DFT results

At the r²SCAN level, Al2MoO6 [P42/mnm] shows a unit cell volume of 172.6 Å³ and a number of formula units Z of 2.
At the HSE level, Mg$_2$HgMnTe$_4$ [P3m1, no. 156] (remark: not the ground state) shows a unit cell volume (Z = 1) of 271.4 Å³.
According to GGA-PBE, S [P3$_1$21, no. 152] (remark: doubtful: it relaxed to a cell whose proportions differ from the given one's by over 8%) has a unit cell volume (3 atoms) of 92.39 Å³.
At the GGA-PBEsol level, SrRhO$_3$ [P6$_3$/mmc, no. 194] shows a unit cell volume (Z = 2) of 128.5 Å³ and a volume per atom of 12.85 Å³.
At the r²SCAN level, CoPdSbAs [Pmm2, no. 25] shows a unit cell volume of 136.0 Å³ and a number of formula units Z of 2.
At the r²SCAN level, Ca2LaNaSe4 [Cmmm] shows a unit cell volume (16 atoms) of 436.6 Å³.
According to GGA-PBEsol, L21 ErAg2In has a unit cell volume of 327.5 Å³ and a number of atoms in the cell of 16.
At the r²SCAN level, CaSc2FeO6 [R-3] shows a unit cell volume (hexagonal axes, Z = 3) of 352.7 Å³.